Simulation summary

Co3Sn2 (space group Pnma), double counting: fixed, bands: r2scan, kelvin: 600 | r2SCAN+DMFT at 600 K with a fixed double counting, paramagnetic | computed paramagnetic-phase band gap from dynamical mean-field theory 0.0 eV | maximum persistent local moment μ_loc (one Cartesian component, paramagnetic DMFT) 0.44 μ_B | maximum DMFT instantaneous local moment √⟨m_z²⟩ 1.46 μ_B
MnPd2 (space group Pnma) | PBEsol+DMFT at 600 K with a fixed double counting, paramagnetic | computed paramagnetic-phase band gap from dynamical mean-field theory 0.0 eV | maximum DMFT instantaneous local moment √⟨m_z²⟩ 4.17 μ_B | long-lived local magnetic moment (DMFT) 4.09 μ_B
Ti2TaMn3Ge3 (space group Amm2), double counting: fixed, bands: r2scan, kelvin: 600 | r2SCAN+DMFT at 600 K with a fixed double counting, paramagnetic | computed paramagnetic-phase band gap from dynamical mean-field theory 0.0 eV | maximum persistent local moment μ_loc (one Cartesian component, paramagnetic DMFT) 1.20 μ_B | maximum DMFT instantaneous local moment √⟨m_z²⟩ 2.31 μ_B